Computed values

Q: What does DFT (r2SCAN) give for orthorhombic SiPS [Pnma, no. 62]?
A: The unit cell volume (Z = 8) is 622.8 Å³.

Q: What does DFT (r2SCAN) give for orthorhombic Al6Ga5La3 [Pmmn, no. 59]?
A: The unit cell volume is 588.0 Å³ and the number of formula units Z is 2.